Simulation summary

MS-PBEl gives CrTa5 (P4/mmm) a unit-cell volume (Z = 1) of 100.2 Å³ and a volume per atom of 16.70 Å³.
rVV10 predicts that NbPt2SSe5 (P3m1) has a unit-cell volume (9 atoms) of 199.6 Å³ and a volume per atom of 22.18 Å³.
PBE+D4 gives ordered InAs0.5Sb0.5 (P-4m2) a unit-cell volume of 128.0 Å³ and a number of atoms in the cell of 4.
MACE-MPA-0 (machine-learned potential) gives In2N4ScY (I-4m2) a unit-cell volume (Z = 2) of 209.7 Å³.